Crystal & Symmetry & Method & Width of the photon-energy range with hyperbolic dispersion [eV] & ⟨ε2^inter⟩ (800–2500 nm) \\
\hline
hexagonal La2Ag6Ga3 & P-62m & r2SCAN & 0.00 & 47 \\
tetragonal Y2ScAuO & P4/mmm & r2SCAN & 0.00 & 22 \\
tetragonal HgO (mercury monoxide) & I4/mmm & r2SCAN & 0.11 & 0.46 \\
tetragonal FeRhPd6 & P4/mmm & r2SCAN & 0.00 & 55 \\